orthorhombic Ni5Pd (Pmmn)
functional: r2SCAN meta-GGA
logarithmic derivative of the magnetic moment with respect to volume: 0.63
bulk modulus under hydrostatic loading: 208 GPa

hexagonal Y6PtIn2 (P-62m)
functional: r2SCAN meta-GGA
logarithmic derivative of the magnetic moment with respect to volume: -0.12
bulk modulus under hydrostatic loading: 59.6 GPa

tetragonal Ba4Ca5 (I4/mmm)
functional: r2SCAN meta-GGA
logarithmic derivative of the magnetic moment with respect to volume: -1.06
bulk modulus under hydrostatic loading: 11.7 GPa

Y12Co6Si (Im-3)
functional: r2SCAN meta-GGA
logarithmic derivative of the magnetic moment with respect to volume: 2.83
bulk modulus under hydrostatic loading: 55.6 GPa

monoclinic CrNb2S6 (C2/m)
functional: r2SCAN+rVV10
logarithmic derivative of the magnetic moment with respect to volume: 0.36
bulk modulus under hydrostatic loading: 33.2 GPa

monoclinic VTe2 (C2/m)
functional: r2SCAN+rVV10
logarithmic derivative of the magnetic moment with respect to volume: 0.42
bulk modulus under hydrostatic loading: 31.2 GPa

tetragonal ZrCo4Sn6 (I-42m)
functional: r2SCAN meta-GGA
logarithmic derivative of the magnetic moment with respect to volume: 3.28
bulk modulus under hydrostatic loading: 118 GPa

tetragonal YScMg6 (P4/mmm)
functional: r2SCAN meta-GGA
logarithmic derivative of the magnetic moment with respect to volume: 0.89
bulk modulus under hydrostatic loading: 43.2 GPa